DFT results

At the r²SCAN level, Ca3Pd6PtB2 [R-3m] shows a PDOS(E_F) of calcium 3d orbitals per eV per atom of Ca of 0.13, a PDOS(E_F) of palladium 4d orbitals per eV per atom of Pd of 0.080, a PDOS(E_F) of platinum 5d orbitals per eV per atom of Pt of 0.13 and a PDOS(E_F) of boron 2p orbitals per eV per atom of B of 0.24.

According to r²SCAN, Li2AgIn [F-43m] has a PDOS(E_F) of silver 4d orbitals per eV per atom of Ag of 0.058, a PDOS(E_F) of indium 5s orbitals per eV per atom of In of 0.055 and a PDOS(E_F) of indium 5p orbitals per eV per atom of In of 0.86.

At the r²SCAN+rVV10 level, PdAu2Bi4 [C2/m] shows a PDOS(E_F) of palladium 4d orbitals per eV per atom of Pd of 0.29, a PDOS(E_F) of gold 5d orbitals per eV per atom of Au of 0.12, a PDOS(E_F) of bismuth 6s orbitals per eV per atom of Bi of 0.040 and a PDOS(E_F) of bismuth 6p orbitals per eV per atom of Bi of 0.64.

At the r²SCAN level, Nb3Mn4Al [P4/mmm] shows a PDOS(E_F) of niobium 4d orbitals per eV per atom of Nb of 0.41, a PDOS(E_F) of manganese 3d orbitals per eV per atom of Mn of 0.34 and a PDOS(E_F) of aluminum 3p orbitals per eV per atom of Al of 0.21.